* Y5RuIr2 [Pbam, No. 55]: r2SCAN real part ε1 of the complex permittivity for 633 nm light 4.7, imaginary dielectric function ε2(633 nm) 21
* Sr3ScZn4 [P4/mmm, No. 123]: r2SCAN real part ε1 of the complex permittivity for 633 nm light -4.2, imaginary dielectric function ε2(633 nm) 10
* Ba4IrSe [C2/m, No. 12]: r2SCAN+rVV10 real part ε1 of the complex permittivity for 633 nm light 2.8, imaginary dielectric function ε2(633 nm) 4.7
* MgCu4P3 [P4/mmm, No. 123]: r2SCAN real part ε1 of the complex permittivity for 633 nm light 8.9, imaginary dielectric function ε2(633 nm) 12
* HfNbNiGe2 [C2/m, No. 12]: r2SCAN real part ε1 of the complex permittivity for 633 nm light 7.9, imaginary dielectric function ε2(633 nm) 21
* LaCu5 [F-43m, No. 216]: r2SCAN real part ε1 of the complex permittivity for 633 nm light -0.65, imaginary dielectric function ε2(633 nm) 22
* Mg2ZrRh [P4mm]: r2SCAN real part ε1 of the complex permittivity for 633 nm light -2.6, imaginary dielectric function ε2(633 nm) 18
* La3Ni2Zn2Si4 [Immm, No. 71]: r2SCAN real part ε1 of the complex permittivity for 633 nm light 3.1, imaginary dielectric function ε2(633 nm) 16
* Zr4RhCu3 [R-3m, No. 166]: r2SCAN real part ε1 of the complex permittivity for 633 nm light -5.9, imaginary dielectric function ε2(633 nm) 14
* Sr2MgRh4Sb3 [P-4m2, No. 115]: r2SCAN real part ε1 of the complex permittivity for 633 nm light -1.1, imaginary dielectric function ε2(633 nm) 16
* Ca2Os2I [P63/mmc]: r2SCAN+rVV10 real part ε1 of the complex permittivity for 633 nm light 5.1, imaginary dielectric function ε2(633 nm) 5.1
* Ba2LaAu6 [P6/mmm, No. 191]: r2SCAN real part ε1 of the complex permittivity for 633 nm light -3.0, imaginary dielectric function ε2(633 nm) 10
* tetragonal Mo5Si3: r2SCAN real part ε1 of the complex permittivity for 633 nm light 1.0, imaginary dielectric function ε2(633 nm) 22
* TiTa2Pt [P42/mmc, No. 131]: r2SCAN real part ε1 of the complex permittivity for 633 nm light -6.4, imaginary dielectric function ε2(633 nm) 37
* CrRh [Cmmm, No. 65]: r2SCAN real part ε1 of the complex permittivity for 633 nm light 0.39, imaginary dielectric function ε2(633 nm) 28
* Cu2BeGeSe4 [I-42m, No. 121]: r2SCAN real part ε1 of the complex permittivity for 633 nm light 8.0, imaginary dielectric function ε2(633 nm) 3.6
* CuZn3 [Cmcm, No. 63]: r2SCAN real part ε1 of the complex permittivity for 633 nm light 4.8, imaginary dielectric function ε2(633 nm) 15
* ordered Hf1.5Zr0.5Al [Fmm2, No. 42]: r2SCAN real part ε1 of the complex permittivity for 633 nm light 4.6, imaginary dielectric function ε2(633 nm) 16
* HfTiMnIn [P4mm, No. 99]: r2SCAN real part ε1 of the complex permittivity for 633 nm light 5.0, imaginary dielectric function ε2(633 nm) 21
* Pd2Pt4Cu [C2/m]: r2SCAN real part ε1 of the complex permittivity for 633 nm light -22, imaginary dielectric function ε2(633 nm) 22
* Fe4Co3 [I4/mmm, No. 139]: r2SCAN real part ε1 of the complex permittivity for 633 nm light -2.1, imaginary dielectric function ε2(633 nm) 17
* LaRh2SbP [P4/nmm]: r2SCAN real part ε1 of the complex permittivity for 633 nm light 0.96, imaginary dielectric function ε2(633 nm) 17
* ScMgNiRh [P4mm]: r2SCAN real part ε1 of the complex permittivity for 633 nm light -7.9, imaginary dielectric function ε2(633 nm) 12
* LuAgSn [P63mc, No. 186]: r2SCAN real part ε1 of the complex permittivity for 633 nm light 17, imaginary dielectric function ε2(633 nm) 35
* FeRh4Zn2Sn [P4/mmm, No. 123]: r2SCAN real part ε1 of the complex permittivity for 633 nm light 5.9, imaginary dielectric function ε2(633 nm) 24
* SrMg11Pd [C2/m, No. 12]: r2SCAN real part ε1 of the complex permittivity for 633 nm light -19, imaginary dielectric function ε2(633 nm) 14
* SrPdZn2Al [Imm2]: r2SCAN real part ε1 of the complex permittivity for 633 nm light -19, imaginary dielectric function ε2(633 nm) 15
* Sc3Ni3In [Cmcm]: r2SCAN real part ε1 of the complex permittivity for 633 nm light -0.89, imaginary dielectric function ε2(633 nm) 19
* YAu2Sn [Fm-3m, No. 225]: r2SCAN real part ε1 of the complex permittivity for 633 nm light -16, imaginary dielectric function ε2(633 nm) 13
* YbOs2Si2 [I4/mmm, No. 139]: r2SCAN real part ε1 of the complex permittivity for 633 nm light 0.10, imaginary dielectric function ε2(633 nm) 12
* Ti3GaB4 [Pmmm, No. 47]: r2SCAN real part ε1 of the complex permittivity for 633 nm light 2.2, imaginary dielectric function ε2(633 nm) 22
* EuTl3 [Pm-3m, No. 221]: r2SCAN real part ε1 of the complex permittivity for 633 nm light -20, imaginary dielectric function ε2(633 nm) 12